Q: What does r²SCAN give for Cs2 Te1 [Pnma]?
A: The density is 4.09 g/cm³, the energy above competing phases is -166 meV/atom and the cohesive energy is 2.45 eV/atom.
Measurements on it find a density of 4.3 g/cm³ (pycnometric).